Computed values

GGA-PBE gives CdZn4S5 in I-4 a crystal density of 4.18 g/cm3, a signed distance to the hull of all other phases (positive above) of 7 meV per atom and an atomization energy per atom of 2.83 eV atom⁻¹.

r²SCAN predicts that Ni4Al3Si5 in P-43m has a magnetic moment per atom of 0.0 Bohr magnetons per atom.